Calculations on CrFe2S4 (space group Cm) with DFT (PBEsol) yield a cell volume of 180.7 Å³ and a number of formula units Z of 2.
With PET-MAD-S 1.6 (machine-learned potential), we obtain for K3BrCl2F6 (space group C2/m) a cell volume (24 atoms) of 528.3 Å³ and a volume per atom of 22.01 Å³.
With vdW-DF, we obtain for Hf3TaAs (space group Pm-3m) a cell volume of 120.1 Å³ and a number of formula units Z of 1.
With DFT (PBE), we obtain for A15 V3Ga a cell volume (Z = 2) of 110.5 Å³.
Calculations on WHfZrO6 (space group P312) with DFT (r2SCAN) yield a cell volume of 106.0 Å³ and a number of formula units Z of 1.
With r2SCAN+rVV10, we obtain for HgGeI4 (space group C2/m) a cell volume of 429.6 Å³ and a number of atoms in the cell of 12.
Calculations on Ba3Er2O5I2 (space group I4/mmm) with DFT (r2SCAN) yield a cell volume (Z = 2) of 557.5 Å³.
Calculations on TaNiCo4 (space group F-43m) with DFT (PBEsol) yield a cell volume of 276.1 Å³ and a number of atoms in the cell of 24.